Calculated properties

- CsBe2(BO3)F2 (space group R32): r2SCAN Pugh's ratio B/G 1.58, v_l 5.69 km s⁻¹, v_t 3.33 km s⁻¹, average acoustic velocity 3.70 km s⁻¹, Debye temperature θ_D 461 K, minimum lattice contribution to the thermal conductivity 1.2 W/(m·K)
- HgGaI (space group No. 156): rev-vdW-DF2 enthalpy of formation -0.37 eV/atom
- 8H-SiC (space group No. 186), -0.5% biaxial strain parallel to (0001): HSE06 calculated band gap 2.66 eV [expt.: unstrained SiC (8H, P63mc): band gap = 2.86 eV (indirect, exciton gap)]
- amorphous C76H14B10 at 1.926 g/cm³: r²SCAN+rVV10 (remark: a learned potential made the glass) κ_min (Cahill-Pohl, 300 K) 1.8 W/(m·K), glass-limit thermal conductivity from Cahill's formula for T ≫ Θ_D 3.0 W/(m·K), longitudinal acoustic velocity 10.7 km s⁻¹, transverse acoustic velocity 6.13 km s⁻¹
- AgMg2InS4 (space group I-42m), S vacancy: DD-RSH-CAM (remark: further charges may be stable) transition level ε(0/2+) measured from the VBM 1.78 eV, transition level ε(0/2+) measured down from the CBM 1.84 eV
- Na₂MnBr₆ (space group No. 14): r²SCAN+U+rVV10 average spin moment per Mn atom including induced moments 3 μ_B
- Ca₃Ti₂O₇ (space group No. 60): r2SCAN ΔE_hull 13 meV per atom, atomization energy per atom 6.36 eV/atom, mass density 3.80 g cm⁻³ [expt.: Ca3Ti2O7 (Cmc21): density = 3.75 g/cm³ (annealed at 1200 C)]
- Co₄NiRh (space group No. 174): r2SCAN elastic shear modulus 95 GPa, Young's modulus of elasticity 252 GPa
- TlCdMnBr₅ (space group No. 15): r²SCAN+U+rVV10 magnetic moment 0.00 Bohr magnetons per atom
- YSc3Ge4 (space group Cm): r²SCAN+SOC electronic density of states near the Fermi level (within about 0.4 eV) 0.479 states/eV per atom, ΔE_mix vs. Cmcm ScGe and Cmcm YGe 25.79 meV per atom
- Sr₂AgSn (space group No. 123): r2SCAN unscreened Drude plasma energy 3.60 eV, lowest principal unscreened plasma frequency 2.63 eV, lowest volume plasmon energy E_p 8.54 eV, plasmonic quality factor −ε_1/ε_2 at 633 nm 0.45, solar absorptance of an opaque sample 42 %, daylight transmittance of a 10 nm film 39 %
- Na3NpO4 (space group Fmmm): r2SCAN magnitude of the spin contribution to the neptunium magnetic moment in the presence of SOC 1.57 μ_B
- Fd-3m Bi2Ir2O7(100) on Ia-3 In2O3(100): r²SCAN+rVV10 shortest film–substrate distance 2.04 angstrom
- BaZn₂Sb₂(101) (space group No. 62): r²SCAN+rVV10 surface energy σ 0.65 J m-2
- rutile CrO₂: r2SCAN maximum magnetic moment on an individual atom 1.83 μ_B, volume magnetization μ_0M 0.83 T, absolute DOS spin polarization at E_F 100 %, E(lowest non-FM order) − E(FM) 49 meV per magnetic atom [expt.: saturation magnetisation = 0.65 T (293 K)]
- Ni₂(AsO₄)F (space group No. 58): r²SCAN+U V/N 12.8 Å3/atom